Simulation summary

[r2SCAN+rVV10] RbNaHfS3 [C2/c]: energy above hull (E_hull) = 36 meV atom⁻¹, energy of cohesion = 4.67 eV atom⁻¹, mass density = 4.00 g/cm³, E_form (SOC) = -1.693 eV atom⁻¹
[r2SCAN] Ag2ZnPdF6 [P21/c]: energy above hull (E_hull) = 16 meV atom⁻¹, energy of cohesion = 3.32 eV atom⁻¹, mass density = 6.21 g/cm³
[HSE06] Y4InSnC2 [P-6m2], neutral In interstitial, 32-atom cell: average DOS within approximately ±0.4 eV of the Fermi level = 0.308 states/eV per atom
[r2SCAN+U] VMo2O6 [P42/mnm]: modulus of the molybdenum nuclear quadrupole coupling e²Qq/h = 5.95 MHz, highest Mo NQR frequency = 1.61 MHz
[r2SCAN] PtRhTe2 [Amm2]: ε_2^inter(3 eV) = 11, ε_2^inter(5 eV) = 6.7
[r2SCAN+rVV10] C4H5AgN4S2 [P-1]: ⟨V_Bader⟩(Ag) = 20.9 Å^3, ⟨V_Bader⟩(C) = 8.9 Å^3, ⟨V_Bader⟩(N) = 14.5 Å^3, ⟨V_Bader⟩(H) = 5.4 Å^3, ⟨V_Bader⟩(S) = 27.0 Å^3
[PBEsol] BaMgAsBr [P4/nmm]: atomic volume = 28.3 Å^3/atom
[r2SCAN] CdSb2 [P-3m1]: ΔH_f = 0.05 eV atom⁻¹
[HSE06] BaMgPt2O6 [P63/mcm]: calculated minimum direct energy gap = 4.06 eV
[r2SCAN] dicalcium diphosphate [C2/m]: mean Bader charge on calcium atoms = 1.66 e, mean Bader charge on phosphorus atoms = 3.89 e, mean Bader charge on oxygen atoms = -1.59 e
[r2SCAN+rVV10] Sr3As4 [Fdd2]: average second-order on-site IFC of Sr atoms = 72 N/m, average second-order on-site IFC of As atoms = 96 N/m
[r2SCAN+rVV10] cubic AuZn(111)/trigonal BaMg2As2(0001) interface: shortest nearest-neighbour distance across the interface = 2.56 angstrom, interface dipole Δ = 1.12 eV